First-principles data

| crystal | space group | theory | conventional cell volume (22 atoms) [Å³] | volume per atom [Å³] |
|---|---|---|---|---|
| CuMnPt2O7 | P-1 | r2SCAN+U | 229.5 | 10.43 |